First-principles data

## cubic BaF2 (space group Fm-3m)
DFT-PBEsol results
lowest zone-centre optic mode frequency (negative when imaginary): 182.9 cm-1
direction-averaged lattice contribution to the thermal conductivity at room temperature: 6.482 W/(m·K)
Tr(κ<sub>L</sub>)/3 at room temperature with zero isotopic mass variance: 6.496 W/(m·K)
experimental value: thermal conductivity = 11.7 W/(m K)